HSE06+SOC run on BiSb₃S₆ [P2₁/m] finished: intrinsic electrical conductivity divided by the relaxation time at 600 K = 4.3e-05 ×10¹⁸ per Ω m s, intrinsic electrical conductivity divided by the relaxation time at 900 K = 0.0036 ×10¹⁸ per Ω m s